* La-Ni-Zn-Sn compound LaNiZnSn2 (space group P4/nmm): PBEsol + SOC temperature coefficient of resistivity at 300 K 0.35 % per K, electrical resistivity at 77 K 4.2 uOhm cm, 8 nm wire resistivity at 300 K along the best of three axes 35 uOhm cm, current-weighted carrier mean free path ℓ (300 K) 9.8 nm, Drude relaxation time at 300 K 14 fs, κe (Wiedemann–Franz, 300 K) 34 W/mK
* InSb2Te4 (space group R-3m): PBEsol + SOC temperature coefficient of resistivity at 300 K 0.34 % per K, electrical resistivity at 77 K 16 uOhm cm, 8 nm wire resistivity at 300 K along the best of three axes 76 uOhm cm, current-weighted carrier mean free path ℓ (300 K) 2.8 nm, Drude relaxation time at 300 K 4.4 fs, κe (Wiedemann–Franz, 300 K) 10 W/mK
* Ir-Nb-Al compound Ir2NbAl (space group P4/mmm): PBEsol + SOC temperature coefficient of resistivity at 300 K 0.36 % per K, electrical resistivity at 77 K 1.7 uOhm cm, 8 nm wire resistivity at 300 K along the best of three axes 18 uOhm cm, current-weighted carrier mean free path ℓ (300 K) 13 nm, Drude relaxation time at 300 K 12 fs, κe (Wiedemann–Franz, 300 K) 70 W/mK
* Sc5As4Se (space group Immm): DFT-r2SCAN temperature coefficient of resistivity at 300 K 0.39 % per K, electrical resistivity at 77 K 1.8 uOhm cm, 8 nm wire resistivity at 300 K along the best of three axes 34 uOhm cm, current-weighted carrier mean free path ℓ (300 K) 17 nm, Drude relaxation time at 300 K 25 fs, κe (Wiedemann–Franz, 300 K) 41 W/mK
* Pd-In compound Pd3In (space group Pm-3m): DFT-r2SCAN temperature coefficient of resistivity at 300 K 0.35 % per K, electrical resistivity at 77 K 1.9 uOhm cm, 8 nm wire resistivity at 300 K along the best of three axes 24 uOhm cm, current-weighted carrier mean free path ℓ (300 K) 13 nm, Drude relaxation time at 300 K 17 fs, κe (Wiedemann–Franz, 300 K) 74 W/mK
* Zr4SiN2 (space group Cmcm): DFT-r2SCAN temperature coefficient of resistivity at 300 K 0.41 % per K, electrical resistivity at 77 K 7.4 uOhm cm, 8 nm wire resistivity at 300 K along the best of three axes 57 uOhm cm, current-weighted carrier mean free path ℓ (300 K) 3.6 nm, Drude relaxation time at 300 K 8.7 fs, κe (Wiedemann–Franz, 300 K) 11 W/mK